First-principles data

| Crystal | Space group | Functional | Cell volume (26 atoms) [Å³] | Volume per atom [Å³] |
|---|---|---|---|---|
| CaCoO₈P₂Sr | P1̄, no. 2 | r2SCAN+U | 327.9 | 12.61 |